CrCa₂SbO₆ (P2₁/c, no. 14) was studied in PBE, where its unit cell volume equals 236.0 Å³ and its number of atoms in the cell equals 20.

Co₃YB₂ (P6/mmm, no. 191) was studied in revPBE, where its unit cell volume (6 atoms) equals 66.36 Å³.

Within PBEsol, Zn₂BeTe₂Se (Cm, no. 8) is found to have a cell volume of 578.3 Å³, a number of atoms in the cell of 24 and a volume per atom of 24.10 Å³.

SnZnLi₂S₄ (I4̄, no. 82) was studied in r2SCAN, where its cell volume V equals 341.3 Å³, its number of formula units Z equals 2 and its volume per atom equals 21.33 Å³.

Within r2SCAN, Pt₂Sc₃ (P3̄m1, no. 164) is found to have a cell volume V (Z = 1) of 101.5 Å³ and a volume per atom of 20.29 Å³.

tetragonal CsO2 (I4/mmm) was studied in r2SCAN, where its volume of the conventional unit cell equals 138.5 Å³, its number of atoms in the cell equals 6 and its volume per atom equals 23.08 Å³.

CdSiO₃ (P2₁/c, no. 14) was studied in PBEsol, where its cell volume V (Z = 12) equals 761.9 Å³ and its volume per atom equals 12.70 Å³.

half-Heusler MgLiP (F4̄3m, no. 216) was studied in r2SCAN, where its unit-cell volume equals 214.8 Å³, its number of formula units Z equals 4 and its volume per atom equals 17.90 Å³.

SrB4O7 (Cm) was studied in r2SCAN, where its cell volume (24 atoms) equals 213.8 Å³.

Within r2SCAN, K₃PS₃ (R3m, no. 160) is found to have a volume of the unit cell (hexagonal axes, 21 atoms) of 577.1 Å³.

Within PBEsol, Cu₂AgKBr₄ (I222, no. 23) is found to have a cell volume of 432.9 Å³ and a number of atoms in the cell of 16.

L12 Cu₃Al (Pm3̄m, no. 221) was studied in PBE, where its volume of the conventional unit cell (4 atoms) equals 49.98 Å³ and its volume per atom equals 12.50 Å³.

Within SCAN, InHf₃ (P6₃/mmc, no. 194) is found to have a cell volume of 168.0 Å³ and a number of formula units Z of 2.

Fe₂Ti₃SnP₆O₂₄ (P1, no. 1) was studied in r2SCAN+U, where its cell volume V equals 450.0 Å³ and its number of formula units Z equals 1.

Within PBEsol, Ga₄Co₅Cr (P4/mmm, no. 123) is found to have a cell volume of 114.1 Å³, a number of formula units Z of 1 and a volume per atom of 11.41 Å³.

Within r2SCAN+rVV10, Tl3BiBr6 (P21/c) is found to have a cell volume V (20 atoms) of 696.8 Å³.

Within PET-MAD-S 1.6 (machine-learned potential), ZnGa₂In (R3̄m, no. 166) is found to have a volume of the conventional unit cell (hexagonal axes) of 234.9 Å³ and a number of atoms in the cell of 12.

KNbSe3 (R-3) was studied in MACE-MPA-0 (machine-learned potential) (remark: doubtful), where its unit cell volume (hexagonal axes) equals 947.5 Å³ and its number of atoms in the cell equals 30.

ScMg₄Ca₃ (P4/mmm, no. 123) was studied in PET-OMAD-S (machine-learned potential), where its volume of the conventional unit cell (8 atoms) equals 223.6 Å³ and its volume per atom equals 27.95 Å³.

Within PET-OMAD-S (machine-learned potential), Zr₂N₂Te (P6₃/mmc, no. 194) is found to have a conventional cell volume (Z = 2) of 163.3 Å³.

HfVMo2N2 (Amm2) was studied in r2SCAN, where its volume of the conventional unit cell equals 151.1 Å³ and its number of formula units Z equals 2.

TiV5Ir2 (P-4m2) was studied in r2SCAN, where its unit cell volume (Z = 1) equals 110.1 Å³ and its volume per atom equals 13.76 Å³.

ordered Cd₀.₅Zn₀.₅Te (Pmm2, no. 25) was studied in PET-OMat-S (machine-learned potential), where its unit-cell volume (4 atoms) equals 131.3 Å³.

TaSe₂ (P6̄2c, no. 190) was studied in r2SCAN+rVV10, where its unit cell volume (Z = 14) equals 971.9 Å³.